Calculations on a lithium dopant on a calcium site (LiCa) in triclinic Ca2 O10 Si2 Sn1 Ti1 [P-1, #2] (under the most favorable growth conditions for the defect) with r2SCAN with HSE06 band edges yield an E_form at the VBM (q = +1) of 1.62 eV, an E_form at the VBM (q = 0) of 1.74 eV and an E_form at the VBM (q = -1) of 3.26 eV. Calculations on a carbon dopant on an oxygen site (CO) in orthorhombic B4 O7 Pb1 [Pmn21, #31] (4b site (0.22, 0.87, 0.32), under growth conditions most favorable to the defect) with r2SCAN with HSE06 band edges (remark: further charges may be stable) yield an E_form at the VBM (q = +1) of 3.22 eV, an E_form at the VBM (q = 0) of 4.19 eV and an E_form at the VBM (q = -1) of 6.14 eV. Calculations on a boron dopant on a germanium site (BGe) in inverse perovskite Sr3GeO [Pnma, #62] (under the most favorable growth conditions for the defect) with r2SCAN+rVV10 with HSE06 band edges yield an E_form at the VBM (q = +1) of 2.46 eV, an E_form at the VBM (q = 0) of 2.44 eV and an E_form at the VBM (q = -1) of 2.77 eV. With r2SCAN with HSE06 band edges, we obtain for Pm on Na's site in NaZnP [P4/nmm] (in the growth that favours it most) (remark: further charges may be stable) an E_form at the VBM (q = +2) of 0.09 eV, an E_form at the VBM (q = +1) of 1.31 eV, an E_form at the VBM (q = 0) of 2.99 eV and an E_form at the VBM (q = -1) of 5.35 eV. With r2SCAN+rVV10 with HSE06 band edges, we obtain for O on S's site in PtS2 [R-3m] (in the growth that favours it most) an E_form at the VBM (q = 0) of 1.25 eV and an E_form at the VBM (q = -1) of 3.08 eV. With r2SCAN with HSE06 band edges, we obtain for interstitial molybdenum (Mo_{i}) in cubic diamond (C) (under the most favorable growth conditions for the defect) an E_form at the VBM (q = -2) of 30.47 eV. With r2SCAN+rVV10 with HSE06 band edges, we obtain for a lanthanum dopant on a mercury site (LaHg) in monoclinic Hg1 Mg2 Te3 [Cc, #9] (under the most favorable growth conditions for the defect) an E_form at the VBM (q = +1) of 0.64 eV, an E_form at the VBM (q = 0) of 2.62 eV and an E_form at the VBM (q = -1) of 3.93 eV. Calculations on a lanthanum dopant on a barium site (LaBa) in CaAl2Si2-type BaCd2As2 (under the most favorable growth conditions for the defect) with r2SCAN+rVV10 with HSE06 band edges yield an E_form at the VBM (q = +1) of -0.58 eV and an E_form at the VBM (q = 0) of 0.40 eV.